r²SCAN run on Sr2Pd2Ga (Immm) (remark: metallic, and in good metals electrons carry most of the heat) finished: bulk over shear modulus = 2.18, longitudinal sound speed = 3.69 km/s, transverse sound speed = 1.97 km/s, mean sound speed = 2.20 km/s, Debye temperature = 226 K, minimum lattice thermal conductivity = 0.51 W/(m K)
SCAN run on Li8Rh4AlGa3 (P-43m), cadmium incorporated on the gallium sublattice, on 1 of 6 sublattice sites (remark: doubtful: it includes the strain energy of another functional's geometry) finished: substitution energy = 1.23 eV